formula	symmetry	functional	result
In₂C₃N₆	C2/m	r2SCAN	volume of the conventional unit cell 255.4 Å³; number of atoms in the cell 22
Rb₃Ce(AsO₄)₂	P3̄m1	r²SCAN+U	unit cell volume 253.5 Å³; number of formula units Z 1
NiGeTaO₆	P4₂nm	r²SCAN+U	cell volume V 184.3 Å³; number of atoms in the cell 18
Ta₂Al₃Si (tantalum aluminum silicide)	Fmmm	PBEsol	cell volume V (Z = 4) 476.5 Å³
K₄NaAlP₂ (potassium sodium aluminum phosphide)	Ibam	r2SCAN	volume of the unit cell 1149 Å³; number of formula units Z 4
NiPtInSb (nickel platinum indium antimonide)	P3m1	r2SCAN	volume of the unit cell 74.76 Å³; number of atoms in the cell 4
Ca₂BiTaO₆ (calcium bismuth tantalum oxide)	P4/mmm	PBE	unit cell volume (10 atoms) 152.8 Å³
BaCaSn₂O₆ (barium calcium tin oxide)	Pmm2	PBEsol	cell volume V 136.6 Å³; number of formula units Z 1
BaTa₂F₆ (barium tantalum fluoride)	P3̄1m	HSE06	unit cell volume 134.6 Å³; number of atoms in the cell 9
Nb₆AlSn intermetallic	Pm3̄	SCAN	volume of the conventional unit cell 142.7 Å³; number of formula units Z 1
Na₃AlSe₃ (sodium aluminum selenide)	P2₁/c	r²SCAN+rVV10	cell volume (Z = 4) 687.7 Å³; volume per atom 24.56 Å³
BaSrTiPbO6	Pmm2	SevenNet-0 (machine-learned potential)	cell volume 147.7 Å³; number of formula units Z 1
TiMnRuSn intermetallic	F4̄3m	MACE-MPA-0 (machine-learned potential)	conventional cell volume 244.1 Å³; number of atoms in the cell 16
BaAg intermetallic	Cmcm	r²SCAN+rVV10	volume of the unit cell 282.8 Å³; number of formula units Z 4; volume per atom 35.35 Å³
Fe₈Ga₂AlZn intermetallic	P1̄	HSEsol	unit cell volume 147.4 Å³; number of formula units Z 1
MnFeAl₂ intermetallic	Fm3̄m	PBEsol	unit cell volume 192.0 Å³; number of atoms in the cell 16
SrCa₂As₂ (strontium calcium arsenide)	P3̄m1	PBEsol	cell volume V 148.2 Å³; number of atoms in the cell 5
Ba₃Sr intermetallic	Fm3̄m	r2SCAN	conventional cell volume 1003 Å³; number of formula units Z 4
Cu2SnWO6	R-3	PBEsol	unit cell volume (hexagonal axes, Z = 3) 327.4 Å³
tetragonal SrHfO3	I4/mcm	SevenNet-l3i5+D3(BJ) (machine-learned potential)	conventional cell volume 273.5 Å³; number of formula units Z 4
GeO₂ (germanium oxide)	I4₁/amd	rigid-ion Morse (force field)	conventional cell volume (Z = 4) 122.3 Å³
CaGe₂P₂	R3̄m	PBEsol	unit cell volume (hexagonal axes) 301.2 Å³; number of atoms in the cell 15; volume per atom 20.08 Å³
LiMgHf₂HgB₇	P3̄m1	r2SCAN	conventional cell volume (24 atoms) 266.4 Å³
SnC₇ (tin carbide)	P4̄3m	LDA	unit cell volume 62.16 Å³; number of atoms in the cell 8; volume per atom 7.770 Å³
Cs₂PbHgF₆ (cesium lead mercury fluoride)	Fm3̄m	HSE06	volume of the conventional unit cell 849.2 Å³; number of atoms in the cell 40
Ga₅As₄Sb	R3m	WC	volume of the unit cell (hexagonal axes) 733.3 Å³; number of formula units Z 3; volume per atom 24.44 Å³
CdSiP₂ (cadmium silicon diphosphide)	I4̄2d	r2SCAN	cell volume V 339.9 Å³; number of atoms in the cell 16
BaSrCdMoO₆	P2₁	r²SCAN+rVV10	unit cell volume (20 atoms) 278.8 Å³
Sn₂SeTe	R3̄m	PBEsol	unit cell volume (hexagonal axes) 341.5 Å³; number of formula units Z 3
B₂O₂S	P2₁/c	r²SCAN+rVV10	volume of the conventional unit cell 289.8 Å³; number of formula units Z 4
CaNiCu₂ intermetallic	R3m	r2SCAN	unit cell volume (hexagonal axes) 209.1 Å³; number of formula units Z 3
Kr	Fm-3m	PET-OMat-S+D3(BJ) (machine-learned potential)	conventional cell volume 207.8 Å³; number of atoms in the cell 4